Simulation summary

r2SCAN meta-GGA run on tetragonal V5Mo4Pd in P4/mmm finished: absorption of a small sphere in water (400 to 700 nm) = 11 μm²/μm³, absorption of a small sphere in water (700 to 1350 nm) = 3.1 μm²/μm³
r2SCAN meta-GGA run on Ru6Al5Si in Cmmm finished: absorption of a small sphere in water (400 to 700 nm) = 25 μm²/μm³, absorption of a small sphere in water (700 to 1350 nm) = 4.1 μm²/μm³
r2SCAN meta-GGA run on Pd5AuIn4 in P4/mmm finished: absorption of a small sphere in water (400 to 700 nm) = 29 μm²/μm³, absorption of a small sphere in water (700 to 1350 nm) = 4.2 μm²/μm³
r2SCAN meta-GGA run on cubic Sr2NiRhZn6 in Fm-3m finished: absorption of a small sphere in water (400 to 700 nm) = 15 μm²/μm³, absorption of a small sphere in water (700 to 1350 nm) = 9.3 μm²/μm³
r2SCAN meta-GGA run on tetragonal Co4InGe6 in I-42m finished: absorption of a small sphere in water (400 to 700 nm) = 8.8 μm²/μm³, absorption of a small sphere in water (700 to 1350 nm) = 5.5 μm²/μm³
r2SCAN meta-GGA run on Ni2ZrIn in Pmma finished: absorption of a small sphere in water (400 to 700 nm) = 15 μm²/μm³, absorption of a small sphere in water (700 to 1350 nm) = 4.1 μm²/μm³
r2SCAN+rVV10 run on rhombohedral La8PtSe4S3 in R-3m finished: absorption of a small sphere in water (400 to 700 nm) = 24 μm²/μm³, absorption of a small sphere in water (700 to 1350 nm) = 13 μm²/μm³
r2SCAN meta-GGA run on Sc4NiPd2 in R-3m finished: absorption of a small sphere in water (400 to 700 nm) = 23 μm²/μm³, absorption of a small sphere in water (700 to 1350 nm) = 7.0 μm²/μm³
r2SCAN meta-GGA run on tetragonal Sr2Pd3PtSi4 in P-4m2 finished: absorption of a small sphere in water (400 to 700 nm) = 37 μm²/μm³, absorption of a small sphere in water (700 to 1350 nm) = 4.2 μm²/μm³
r2SCAN meta-GGA run on hexagonal Sc6NiP2 in P-62m finished: absorption of a small sphere in water (400 to 700 nm) = 18 μm²/μm³, absorption of a small sphere in water (700 to 1350 nm) = 6.0 μm²/μm³
r2SCAN meta-GGA run on YMg6Al in Amm2 finished: absorption of a small sphere in water (400 to 700 nm) = 15 μm²/μm³, absorption of a small sphere in water (700 to 1350 nm) = 2.8 μm²/μm³
r2SCAN+rVV10 run on Pd2AuTe4 in C2/m finished: absorption of a small sphere in water (400 to 700 nm) = 24 μm²/μm³, absorption of a small sphere in water (700 to 1350 nm) = 3.5 μm²/μm³
r2SCAN meta-GGA run on monoclinic Pd2Ag3Au2 in C2/m finished: absorption of a small sphere in water (400 to 700 nm) = 23 μm²/μm³, absorption of a small sphere in water (700 to 1350 nm) = 5.5 μm²/μm³
r2SCAN meta-GGA run on cubic UGa3 in Pm-3m finished: absorption of a small sphere in water (400 to 700 nm) = 11 μm²/μm³, absorption of a small sphere in water (700 to 1350 nm) = 4.5 μm²/μm³
r2SCAN meta-GGA run on monoclinic Sc2Nb3Si4 in P2_1/c finished: absorption of a small sphere in water (400 to 700 nm) = 13 μm²/μm³, absorption of a small sphere in water (700 to 1350 nm) = 4.8 μm²/μm³
r2SCAN meta-GGA run on monoclinic La6MgRu2 in C2/m finished: absorption of a small sphere in water (400 to 700 nm) = 14 μm²/μm³, absorption of a small sphere in water (700 to 1350 nm) = 5.0 μm²/μm³
r2SCAN meta-GGA run on tetragonal Mn3Al5 in I4/mmm finished: absorption of a small sphere in water (400 to 700 nm) = 12 μm²/μm³, absorption of a small sphere in water (700 to 1350 nm) = 4.3 μm²/μm³
r2SCAN meta-GGA run on tetragonal CaHfCu2 in P4/mmm finished: absorption of a small sphere in water (400 to 700 nm) = 25 μm²/μm³, absorption of a small sphere in water (700 to 1350 nm) = 8.4 μm²/μm³
r2SCAN meta-GGA run on tetragonal TaNbIn in I4mm finished: absorption of a small sphere in water (400 to 700 nm) = 11 μm²/μm³, absorption of a small sphere in water (700 to 1350 nm) = 5.1 μm²/μm³
r2SCAN meta-GGA run on tetragonal Ti2VZn in P4/mmm finished: absorption of a small sphere in water (400 to 700 nm) = 12 μm²/μm³, absorption of a small sphere in water (700 to 1350 nm) = 5.0 μm²/μm³
r2SCAN meta-GGA run on hexagonal LaPd6Sb4 in P-6m2 finished: absorption of a small sphere in water (400 to 700 nm) = 20 μm²/μm³, absorption of a small sphere in water (700 to 1350 nm) = 6.8 μm²/μm³
r2SCAN meta-GGA run on Gd3Ni2 in C2/m finished: absorption of a small sphere in water (400 to 700 nm) = 18 μm²/μm³, absorption of a small sphere in water (700 to 1350 nm) = 5.8 μm²/μm³
r2SCAN+rVV10 run on monoclinic PtTeS in C2/m finished: absorption of a small sphere in water (400 to 700 nm) = 11 μm²/μm³, absorption of a small sphere in water (700 to 1350 nm) = 3.6 μm²/μm³
r2SCAN meta-GGA run on monoclinic La3Ni4Zn2 in C2/m finished: absorption of a small sphere in water (400 to 700 nm) = 15 μm²/μm³, absorption of a small sphere in water (700 to 1350 nm) = 5.1 μm²/μm³